Calculated properties

Formula; Symmetry; System; Functional; Remark; Result
NiMn2Te4; C2/m, #12; -; r2SCAN meta-GGA; -; "modulus of the Ni atomic spin moment with SO coupling 0.96 μ_B; modulus of the Mn atomic spin moment with SO coupling 4.00 μ_B; modulus of the Te atomic spin moment with SO coupling 0.15 μ_B; net spin magnetic moment including spin–orbit interaction 6.41 μB per formula unit"
C14H18O2; P-1, #2; -; r2SCAN+rVV10; -; "per-atom electron population of the occupied C(2p) states 2.9; occupied C 2p band center relative to the valence band maximum -4.59 eV; per-atom electron population of the occupied H(1s) states 0.7; occupied H 1s band center relative to the valence band maximum -4.99 eV; per-atom electron population of the occupied O(2p) states 4.7; occupied O 2p band center relative to the valence band maximum -3.70 eV"
Cu2FeGaTe4; P-4m2, #115; -; r2SCAN+rVV10; -; "highest magnetic moment on any atom 3.40 μ_B; saturation magnetisation μ_0M_s 0.00 T; E(lowest non-FM order) − E(FM) -310 meV per magnetic atom"
La2Pd3Zn6; P-62m, #189; -; r2SCAN meta-GGA; -; "plasma energy 4.36 eV; root mean square (RMS) electron velocity on the Fermi surface 5.22 ×10⁵ m/s; resistivity–mean free path product (ρλ) 14.8 ×10⁻¹⁶ Ω m²; ωp,min 3.91 eV; largest principal plasma frequency 5.14 eV; ρλ product along the best axis 9.90 ×10⁻¹⁶ Ω m²"
In2Ga4AlP7; Imm2; -; HSE06 hybrid DFT; -; calculated direct band gap 2.091 eV
NaCeIrH6; F-43m, #216; -; r2SCAN meta-GGA; -; magnetization M 0.00 Bohr magnetons per atom
Ir4Si5; P21/m, #11; -; r2SCAN, for the best-conducting or the mean polarisation; above a zero of ε1 at 1.30 eV that is too damped to count; energy of the first plasmon for the polarisation of highest conductivity or averaged over polarisations 22.34 eV
ScTi; Pbcm, #57; -; r2SCAN meta-GGA; -; "Sc 3d partial density of states at the Fermi level per eV per Sc atom 0.25; Ti 3d partial density of states at the Fermi level per eV per Ti atom 0.22"
MgAg2SnSe4; I-42m, #121; +1% biaxial strain in the (100) plane, other dimensions held; r2SCAN meta-GGA; -; lowest Γ-point phonon frequency excluding acoustic modes (imaginary reported as negative) 36.83 cm^-1
LuCu6In4GaO12; P-31m, #162; -; r2SCAN meta-GGA; -; average volume per atom 13.3 Å³ per atom
ZrCuSn; P63/mmc, #194; -; rSCAN; -; average volume per atom 18.6 Å³ per atom
SrRhGeN; P4/nmm; -; r2SCAN meta-GGA; -; "per-atom electron population of the occupied N(2p) states 4.5; N 2p-band center vs. EF (occupied states) -2.59 eV"